DFT results

davanite (K2TiSi6O15) by r2SCAN -> average volume of potassium atoms by Bader partitioning 20.5 Å3, average volume of titanium atoms by Bader partitioning 6.8 Å3, average volume of silicon atoms by Bader partitioning 2.8 Å3, average volume of oxygen atoms by Bader partitioning 16.9 Å3
RbCrCl3 (space group P-1), at 300 K by r2SCAN+U+rVV10 -> median v_g (heat carriers, highest-κ direction) 1.5 km s⁻¹, κ-weighted median phonon lifetime for transport along the most conductive direction 1.4 ps
NaMg3Al6Si6O18(BO3)3(OH)4 (space group #160) by r2SCAN -> electron polaron coupling constant α 2.04, electron polaron binding energy E_p 193 meV, electron-polaron mass m_pol 0.77 m_0, Fröhlich polaron coupling constant for holes 5.91, mean longitudinal optical phonon energy 92 meV
Zr3TaSe8 (space group #166) by r2SCAN+rVV10 (remark: metallic, and in good metals electrons carry most of the heat) -> Pugh's ratio B/G 1.84, speed of sound (longitudinal) 3.25 km s⁻¹, transverse sound velocity 1.82 km s⁻¹, v_m 2.03 km s⁻¹, Θ_D 206 K, κ_ph,min 0.45 W/(m·K)
Mg2Au3Ag3 (space group #71), (010) surface plane, 9.6 Å film by optB88-vdW (remark: doubtful) -> N(E) within ~0.2 eV of E_F 0.313 states/eV per atom
Au2TeS (space group Cm) by r2SCAN+rVV10 -> CIELAB lightness 75, CIELAB a* (+ red, − green) -1, b* coordinate in CIELAB colour space 2, chroma (C*_ab) 2
Zn2TaN3 (space group #36), (100) surface plane, 14.6 Å film by vdW-DF-cx -> surface electron affinity 3.40 eV
NdCu4Al8 (space group #139) by r2SCAN -> resistivity–mean free path product along the worst axis 19.0 ×10⁻¹⁶ Ω m²
NaAc4Co3O12 (space group #204) by r2SCAN+U -> interband part of Im ε(ω) at a photon energy of 3 eV 3.1, interband part of Im ε(ω) at a photon energy of 5 eV 1.7
SiGe(110)/CuAlSe2(110) junction by r2SCAN+rVV10 with dielectric-dependent hybrid r2SCAN band edges (remark: not checked against measurements) -> valence band step from CuAlSe2 to SiGe 1.21 eV
Li3AsO4·8H2O (space group P1) by r2SCAN+rVV10 shifted to the HSE06 gap -> lowest photon energy with direct absorption coefficient α_dir ≥ 1 μm⁻¹ 7.18 eV, theoretical absorption edge offset above E_g 0.70 eV, lowest photon energy with direct absorption coefficient α_dir ≥ 10 μm⁻¹ 7.55 eV, direct absorption coefficient at 589 nm 0.00 per μm, photovoltaic efficiency limit of a 0.5 μm film from direct optical transitions 0.0 %
Rb2Tc3Se6 (space group #15) by r2SCAN+rVV10 shifted to the HSE06 gap -> theoretical absorption edge offset above E_g 0.18 eV, lowest photon energy with direct absorption coefficient α_dir ≥ 10 μm⁻¹ 2.07 eV, direct absorption coefficient at 589 nm 12 per μm, photovoltaic efficiency limit of a 0.5 μm film from direct optical transitions 26.3 %
MgGaAlSeSTe2 (space group P1), +1.5% biaxial strain in the (010) plane, other dimensions held by PBEsol -> lowest optical phonon frequency at Γ (imaginary shown as negative) 63.49 cm-1, average high-frequency dielectric constant 6.981, orientationally averaged refractive index in the long-wavelength limit 2.642
Ti3Al (space group #223) by r2SCAN -> Bader partial charge averaged over Ti sites 0.51 e, Bader partial charge averaged over Al sites -1.53 e
LiPb3SiSe4Br3 (space group #173), (10-10) surface plane by r2SCAN -> surface energy σ 0.19 J m-2
NiAgTe (space group #129), on the lattice of NiCuTe by PBEsol+DMFT -> theoretical E_gap 0.00 eV
AgScTe2 (space group #164), free carriers (electrons) by r2SCAN + spin-orbit coupling (remark: The undoped crystal's own electrons and holes change the coefficient by 10 μV/K or more up to 10¹⁸ per cm³ at 300 K, up to 10²⁰ at 600 K and up to 10²⁰ at 900 K, and the second set's often at heavier doping and lower temperature too. Those values, of which some even have their sign reversed, hang on the gap, and on giving electrons and holes the same relaxation time. r2SCAN usually makes a gap too narrow. HSE06 gives these bands a gap of 0.52 eV) -> thermoelectric power (TEP) at 300 K with doping of 1e+18 per cubic centimetre -187 μV/K, thermoelectric power (TEP) at 300 K with doping of 1e+19 per cubic centimetre -332 μV/K, thermoelectric power (TEP) at 300 K with doping of 1e+20 per cubic centimetre -162 μV/K, thermoelectric power (TEP) at 300 K with doping of 1e+21 per cubic centimetre -61 μV/K
Hg2TeS (space group #1), +2.4% uniaxial strain along [100] by HSE06 -> theoretical E_gap 1.32 eV
Ir3ZnGa2 (space group P4/mmm) by PBEsol -> bulk elastic modulus 245 GPa
Fe2Se (space group Cmcm) by r2SCAN -> molecular-field ordering temperature 1800 K, Curie–Weiss θ 1730 K, width of the magnon spectrum 581 meV
AcCoIO6 (space group P312) by r2SCAN -> magnitude of the Co spin magnetic moment with spin-orbit coupling 2.57 μ_B
YAlGe (space group #187) by r2SCAN -> 4d orbital population per Y atom (occupied states) 2.3, band center ε_4d − E_F of occupied Y states -2.53 eV, 3p orbital population per Al atom (occupied states) 2.1, band center ε_3p − E_F of occupied Al states -4.22 eV, 4s orbital population per Ge atom (occupied states) 1.2, band center ε_4s − E_F of occupied Ge states -10.14 eV
CdZnSn2As4 (space group I-4), electrons by r2SCAN + spin-orbit coupling (remark: The undoped crystal's own electrons and holes change the coefficient by 10 μV/K or more up to 10¹⁸ per cm³ at 600 K and up to 10¹⁸ at 900 K, and the second set's often at heavier doping and lower temperature too. Those values hang on the gap, and on giving electrons and holes the same relaxation time. r2SCAN usually makes a gap too narrow. HSE06 gives these bands a gap of 0.45 eV) -> (PF/τ)_max (300 K, abs(S) ≥ 100 μV/K) 0.37 ×10¹⁰ W/(m K² s), (PF/τ)_max (600 K, abs(S) ≥ 100 μV/K) 1.1 ×10¹⁰ W/(m K² s), (PF/τ)_max (900 K, abs(S) ≥ 100 μV/K) 3.6 ×10¹⁰ W/(m K² s)
Ag2I2Cl5 (space group #12) by r2SCAN+rVV10 -> reflectivity (450 nm) 18 %, reflectivity (550 nm) 21 %, reflectivity (633 nm) 20 %, reflectivity (650 nm) 20 %
Sc3HfZr (space group C2/m) by r2SCAN -> hyperbolic window width 0.00 eV, ⟨ε_2^inter⟩ (800–2500 nm) 35
NiPd6Ga (space group #65) by r2SCAN -> formation enthalpy -0.22 eV per atom
ZnMnGeO4 (space group #148) by HSE06 -> V/N 14.0 A^3/atom
YSc3 (space group #63) by r2SCAN -> saturation magnetic polarisation J_s 0.29 T, spin polarization at E_F -12 %
RuRh7 (space group Fm-3m) by revTPSS (remark: doubtful) -> N(E) within ~0.2 eV of E_F 1.246 states/eV per atom
ZnBrCl (space group #36) by r2SCAN+rVV10 -> V/N 27.0 A^3/atom
C4H8Cl2O (space group #15) by r2SCAN+rVV10 shifted to the HSE06 gap -> long-wavelength index of refraction 1.57, electronic contribution to the dielectric constant 2.45, real part of the complex refractive index at 589 nm 1.58, long-wavelength birefringence 0.057, birefringence Δn at 589 nm 0.060, constringence 59
Sc4RuIr (space group P4/mmm), 99Ru Mössbauer spectrum by r2SCAN -> ruthenium isomer shift referenced to metallic ruthenium 0.08 mm/s, Ru Mössbauer quadrupole coupling constant e²qQ 0.77 mm/s, principal component of the electric field gradient at the ruthenium site 9.88 ×10²¹ V/m², Ru quadrupolar asymmetry parameter η_Q 0.00